{"formula": "ZnSn3O4", "sg": "Pmm2", "case": "atomically thin sheet, 2 monolayers", "xc": "r2SCAN+D3(BJ)", "cleavage energy [J/m²]": 0.43}
{"formula": "In4Ca5Rb6Cl20", "sg": "P1", "xc": "r2SCAN+rVV10", "density [g/cm³]": 2.77, "energy above competing phases [meV/atom]": 54, "cohesive energy [eV/atom]": 3.71}